Computed values

Compound	Symmetry	Theory	Result
Ca₃P₁₄Si₈	P2₁/c	r2SCAN	hole effective mass along [010] 0.32 m₀; hole effective mass along c 0.36 m₀; mh* (⊥ bc plane) 9.3 m₀
copper(II) oxysulfate	Pnnm	r2SCAN	hole effective mass along c 13 m₀